| Formula | Symmetry | Functional | Remark | Result |
|---|---|---|---|---|
| Mg5Zn3Se8 | R3m | DFT (PBE) | - | unit cell volume (hexagonal axes) 987.3 Å³; number of atoms in the cell 48 |
| lithium aluminum telluride | P-3m1 | DFT-LDA | - | unit cell volume 91.13 Å³; number of atoms in the cell 4 |
| RaMoF5 | P2_12_12_1 | r²SCAN+U | - | unit cell volume (28 atoms) 443.2 Å³ |
| trimanganese carbide | Pnma | MACE-MPA-0 (machine-learned potential) | - | unit cell volume (16 atoms) 147.1 Å³ |
| SbAs7S6 | Pm | r²SCAN+D4 | - | unit cell volume 388.4 Å³; number of atoms in the cell 14 |
| Sr2PdCu | R3m | SCAN+rVV10 | - | unit cell volume (hexagonal axes, Z = 3) 377.6 Å³ |
| Ti2Fe | Fd-3m | DFT (PBEsol) | - | unit cell volume (Z = 32) 1358 Å³ |
| RbSrSbCl6 | P312 | DFT (PBEsol) | - | unit cell volume 315.2 Å³; number of formula units Z 1 |
| GaAlSbAs | I212121 | DFT (PBEsol) | - | unit cell volume 411.2 Å³; number of formula units Z 4 |
| InGaO3 | R3c | r2SCAN meta-GGA | - | unit cell volume (hexagonal axes, 30 atoms) 329.7 Å³ |
| SrRhCuGe2 | I-4m2 | r²SCAN+rVV10 | - | unit cell volume (Z = 2) 186.6 Å³ |
| Cd2HgSSe2 | P3m1 | r2SCAN meta-GGA | - | unit cell volume (Z = 1) 167.3 Å³ |
| CaSi2 | P4132 | PET-OMat-S (machine-learned potential) | - | unit cell volume 259.7 Å³; number of formula units Z 4 |
| Al4P2AsSb | P-42m | r2SCAN meta-GGA | - | unit cell volume 185.1 Å³; number of formula units Z 1 |
| IrCuO4 | Cmmm | DFT (PBEsol) | doubtful | unit cell volume (12 atoms) 122.9 Å³; volume per atom 10.24 Å³ |
| La4CuCrO8 | P4/mmm | PBE+U | - | unit cell volume 207.1 Å³; number of formula units Z 1 |
| TaW2Mo | C2/c | EAM (force field) | - | unit cell volume (Z = 4) 260.2 Å³ |
| Zr3TiMo2N6 | C2/m | r²SCAN+D3(BJ) | - | unit cell volume 268.0 Å³; number of formula units Z 2 |
| HfVF6 | Fm-3m | DFT-LDA | - | unit cell volume 503.9 Å³; number of formula units Z 4 |
| Re3Se2Te4 | P3m1 | rev-vdW-DF2 | - | unit cell volume 222.2 Å³; number of formula units Z 1; volume per atom 24.69 Å³ |
| fluorite-type tin dioxide | Fm-3m | r2SCAN meta-GGA | - | unit cell volume (Z = 4) 130.9 Å³ |
| K3InP2 | Ibam | r²SCAN+rVV10 | - | unit cell volume (24 atoms) 737.5 Å³ |
| Mo3HfS8 | P-6m2 | GFN1-xTB (tight binding) | doubtful: it relaxed to a cell whose proportions differ from the given one's by over 8% | unit cell volume (Z = 1) 224.8 Å³; volume per atom 18.73 Å³ |
| InGaAsBi | Pmm2 | PET-MAD-S 1.6 (machine-learned potential) | - | unit cell volume 120.5 Å³; number of atoms in the cell 4 |